DFT results

compound	space group	functional	real part ε1 of the complex permittivity for 633 nm light	ε2 at 633 nm
Sr2Pd3GaSn4	P-4m2, tetragonal	r²SCAN	-8.7	15
Mg2RhIn	P4/mmm, tetragonal	r²SCAN	-14	17
Ti5Sb3P	P63/mcm, hexagonal	r²SCAN	-0.55	17
CaPt3	R-3m	r²SCAN	-10	23
Fe2Ir	Cmcm, orthorhombic	r²SCAN	0.37	21
BaCaInGa	F-43m, cubic	r²SCAN	-8.5	13
Sc5Se5S2	C2/m	r²SCAN	9.1	0.79
Y4PdSn8	Pmm2, orthorhombic	r²SCAN	-1.3	20
Fe2IrZn	P4/mmm, tetragonal	r²SCAN	-9.1	29
Sc5RhAg4	P4/mmm	r²SCAN	-2.6	6.8
LaZn4	I4/mmm, tetragonal	r²SCAN	-5.4	17
Mg4Zn3	I4/mmm, tetragonal	r²SCAN	-36	18